Computed values

Crystal & Space group & Case & lab value & Method & Result \\
\hline
Sr$_{2}$NiPt$_{3}$Si$_{4}$ & P-4m2 & - & - & PBEsol+DMFT & electronic heat capacity coefficient γ 12.12 mJ/(mol K²) \\
V2CuS4 & Imm2 & at 5 GPa & - & PBEsol+DMFT & electronic heat capacity coefficient γ 15.092 mJ/(mol K²) \\
Y2FePt3Ge4 & P-4m2 & - & - & DFT-r2SCAN & energy above hull 37 meV/atom; cohesive energy 5.37 eV/atom; states at Fermi level 0.44 per eV per atom; unenhanced Sommerfeld coefficient 10.4 mJ/(mol K²); density 10.17 g/cm³; formation energy with spin-orbit coupling -0.812 eV/atom \\
Y$_{2}$NiGe$_{6}$ & Cmmm & - & - & DFT-r2SCAN & energy above hull 58 meV/atom; cohesive energy 4.53 eV/atom; states at Fermi level 0.31 per eV per atom; unenhanced Sommerfeld coefficient 6.57 mJ/(mol K²); density 6.45 g/cm³ \\
Na$_{5}$GdMo$_{4}$O$_{16}$ & I4$_{1}$/a & - & - & DFT-r2SCAN & vibrational entropy (50 K) 47 J/(mol K); vibrational entropy (100 K) 169 J/(mol K); vibrational entropy (200 K) 406 J/(mol K); vibrational entropy (298 K) 590 J/(mol K); vibrational entropy (600 K) 978 J/(mol K); vibrational entropy (1000 K) 1290 J/(mol K) \\
Sc$_{3}$Sb$_{2}$Se & Immm & - & - & a learned potential, harmonic, at constant volume, without any electrons' part, on a structure that the potential relaxed and DFT didn't & harmonic heat capacity at 298 K by a learned potential 141.6 J/(mol K) \\
Ni$_{3}$Ga & I4/mmm & - & Ni3Ga (Cu3Au type, Pm-3m): Sommerfeld coefficient = 24 mJ/(mol K²) & PBEsol+DMFT & electronic heat capacity coefficient γ 14.924 mJ/(mol K²) \\
V$_{2}$CoRh$_{3}$ & Cmmm & - & - & DFT-r2SCAN & energy above hull 17 meV/atom; cohesive energy 5.41 eV/atom; states at Fermi level 0.66 per eV per atom; unenhanced Sommerfeld coefficient 9.36 mJ/(mol K²); density 9.93 g/cm³ \\